Compound & Space group & Method & Remark & Result \\
\hline
rock-salt ScN & Fm-3m & r2SCAN & - & cell volume V (8 atoms) 91.00 Å³ \\
NiPdIn$_4$ & P4/mmm & MS2 & - & cell volume V (6 atoms) 121.6 Å³; volume per atom 20.27 Å³ \\
Ti5Nb8 & I4/m & PBEsol & - & cell volume V (26 atoms) 445.6 Å³; volume per atom 17.14 Å³ \\
AgNi$_2$O$_4$ & P-1 & r2SCAN & - & cell volume V 159.9 Å³; number of atoms in the cell 14 \\
calcium peroxide & Cmcm & PBEsol & - & cell volume V 166.8 Å³; number of formula units Z 4 \\
ordered Hf$_{0.5}$Ti$_{0.5}$O$_2$ & P-3m1 & PBEsol & - & cell volume V (24 atoms) 650.9 Å³ \\
LuMg$_4$O$_4$N & I4/mmm & HSE06 & - & cell volume V (20 atoms) 210.2 Å³; volume per atom 10.51 Å³ \\
C$_{18}$H$_{30}$Ni$_2$O$_{24}$Zn & C2 & r²SCAN+U+rVV10 & - & cell volume V 1305 Å³; number of atoms in the cell 150; volume per atom 8.700 Å³ \\
RbMnBr3 & P63/mmc & HISS & not the ground state & cell volume V (Z = 2) 324.6 Å³; volume per atom 32.46 Å³ \\
TaWCN & R3m & PBE & - & cell volume V (hexagonal axes, 12 atoms) 131.2 Å³; volume per atom 10.94 Å³ \\
K$_2$TiRuC$_6$ & Fm-3m & BLYP & - & cell volume V (Z = 4) 592.3 Å³ \\
ScTeCl & Pmmn & r²SCAN+D3(BJ) & - & cell volume V (Z = 2) 171.2 Å³ \\